Calculated properties

Experiment gives MnO (Fm-3m) an ordered moment of 5 μB (for Mn, neutron diffraction). With DFT (PBE), we obtain for MnO (space group I-4m2) a largest on-site spin moment of 3.905 μB.